Calculated properties

Calculations on V<sub>3</sub>W<sub>3</sub>Al<sub>2</sub> intermetallic [R32] with r²SCAN yield a N(E<sub>F</sub>) of 0.81 per eV per atom. Calculations on barium nickel silicide (Ba<sub>2</sub>Ni<sub>3</sub>Si<sub>5</sub>) [Ibam] with r²SCAN yield a N(E<sub>F</sub>) of 0.40 per eV per atom. Calculations on CrNi2Zn [P4/mmm] with r²SCAN yield a N(E<sub>F</sub>) of 0.68 per eV per atom. With r²SCAN, we obtain for LaPtIn<sub>3</sub> intermetallic [I4mm] a N(E<sub>F</sub>) of 0.47 per eV per atom. Calculations on WRu<sub>5</sub>Ga<sub>4</sub> intermetallic [P4/mmm] with r²SCAN yield a N(E<sub>F</sub>) of 0.77 per eV per atom. With r²SCAN, we obtain for YRuGa2 [Pnma] a N(E<sub>F</sub>) of 0.34 per eV per atom. With r2SCAN+U, we obtain for quadruple perovskite NaMn<sub>7</sub>O<sub>12</sub> [Im-3] a N(E<sub>F</sub>) of 0.19 per eV per atom. Calculations on manganese palladium arsenide (MnPd<sub>3</sub>As<sub>2</sub>) [P-1] with r²SCAN yield a N(E<sub>F</sub>) of 0.53 per eV per atom.